Simulation summary

Crystal; Space group; Method; Result
SrZn2F6; C2/m; DFT-PBEsol; volume of the unit cell (18 atoms) 263.3 Å³
LiNbO3-type SnZnO3; -; SevenNet-0+D3(BJ) (machine-learned potential); "volume of the unit cell (hexagonal axes) 346.0 Å³; number of formula units Z 6"
BiTeCl; P63mc; r2SCAN+rVV10; "cell volume V 198.2 Å³; number of atoms in the cell 6"
Lu2Hf2O7; Cm; DFT-PBE; "unit cell volume 280.3 Å³; number of atoms in the cell 22; volume per atom 12.74 Å³"
Sc-Tl compound Sc5Tl3; P4/mmm; DFT-PBEsol; cell volume V (8 atoms) 182.4 Å³
Ni3RuSiGe; Pm; DFT (r2SCAN); volume of the conventional unit cell (12 atoms) 142.8 Å³
cesium cadmium indium telluride CsCdInTe3; C2/c; MS2; "cell volume V (Z = 16) 3911 Å³; volume per atom 40.74 Å³"
Fe6HfGe4Si2; P6/mmm; DFT (r2SCAN); cell volume V (13 atoms) 173.5 Å³
WPtGe; Pnma; hybrid DFT (HSE06); "unit cell volume 181.1 Å³; number of formula units Z 4"
Y5SbBi4; Immm; DFT (r2SCAN); "conventional cell volume (Z = 2) 625.0 Å³; volume per atom 31.25 Å³"
lead gallium osmium oxide Pb2GaOsO6; C2/m; DFT (r2SCAN); "cell volume 244.4 Å³; number of formula units Z 2"
indium gallium nitride InGa2N3; Imm2; rev-vdW-DF2; "unit cell volume 157.3 Å³; number of formula units Z 2"
Cd6Zn(SH)S6Cl; Pmn21; r2SCAN+rVV10; "unit cell volume 750.7 Å³; number of atoms in the cell 32; volume per atom 23.46 Å³"
barium vanadium nitride BaVN3; Cmcm; DFT-PBEsol; "volume of the unit cell (20 atoms) 305.0 Å³; volume per atom 15.25 Å³"
lithium cobalt arsenide LiCoAs; P4/nmm; DFT (r2SCAN); "cell volume V 84.01 Å³; number of atoms in the cell 6; volume per atom 14.00 Å³"
ZrHfSi2O8; Pmm2; PET-OMat-S (machine-learned potential); unit cell volume (12 atoms) 145.2 Å³
Ca3NP; P63/mmc; MACE-MPA-0 (machine-learned potential); "conventional cell volume 216.8 Å³; number of formula units Z 2"
Cu3Au-type Pd3Mn; -; DFT (r2SCAN); "unit-cell volume (4 atoms) 59.40 Å³; volume per atom 14.85 Å³"
HfSbSiSe6; P-1; r2SCAN+rVV10; unit cell volume (36 atoms) 959.8 Å³
HgCdC2O6; R-3; PET-OMat-S+D3(BJ) (machine-learned potential); unit cell volume (hexagonal axes, 30 atoms) 366.9 Å³
Ga2CuLiSe2S2; C2; DFT-PBEsol; "volume of the unit cell 325.9 Å³; number of formula units Z 2"
B3NPAs; P3m1; PET-OMAD-S (machine-learned potential); "unit-cell volume (Z = 1) 62.14 Å³; volume per atom 10.36 Å³"
Ni2InSbO6; R3; DFT (r2SCAN); "cell volume V (hexagonal axes) 330.9 Å³; number of atoms in the cell 30"
In2NP; R3m; PET-OMAD-S (machine-learned potential); unit cell volume (hexagonal axes, Z = 3) 242.1 Å³